Compound & Method & Optical depth of the first electron [eV] & Correlation energy U [eV] & Binding energy [eV] \\
\hline
threefold vacancy beside Y in HfO2 at Δμ(O) = −3.9 eV & HSE06 & 3.12 & 0.800 & 0.747 \\